Simulation summary

DFT-PBEsol predicts that DyYFe4 in F-43m has a phonon-limited resistivity at 300 K along the best direction of 26.04 μΩ cm, a mean spin polarisation of a current that phonons alone scatter of 3 %, a size of the mean spin polarisation of a current that phonons alone scatter of 3 % and a largest spin polarisation along any direction of a current that phonons alone scatter of 3 %.
DFT-PBEsol gives MgTi4N5 in Immm a phonon-limited resistivity at 300 K along the best direction of 21.23 μΩ cm, a ratio of the highest to the lowest resistivity by direction of 2.19, a phonon-limited resistivity at 77 K by Ziman's formula of 1.81 μΩ cm, a rise of the phonon-limited resistivity with temperature at 300 K of 0.451 % per K, a Drude lifetime of the electrons at 300 K of 6.8 fs and a plasma energy in PBEsol of 5.14 eV.